ordered Zr0.5Ti0.5O2 in No. 65
functional: LDA
volume of the conventional unit cell (12 atoms): 135.2 Å³
volume per atom: 11.27 Å³

Hg2MgZnSe4 in No. 82
functional: PET-OMat-S (machine-learned potential)
unit cell volume: 445.6 Å³
number of atoms in the cell: 16

AuInBi in No. 12
functional: HSEsol
volume of the conventional unit cell (12 atoms): 305.5 Å³
volume per atom: 25.46 Å³

CaSnSiO5 in C2/c
functional: revPBE
unit-cell volume: 416.0 Å³
number of atoms in the cell: 32

PbGe3 in No. 166
functional: SOGGA
unit cell volume (hexagonal axes): 639.9 Å³
number of atoms in the cell: 24

corundum-type dititanium trioxide in No. 167
functional: GGA-PBEsol
unit cell volume (hexagonal axes): 305.1 Å³
number of formula units Z: 6

NaMgAs in No. 129
functional: r²SCAN
unit cell volume: 137.3 Å³
number of atoms in the cell: 6

LaPtCu4 in No. 187
functional: HISS+SOC
cell volume (6 atoms): 99.72 Å³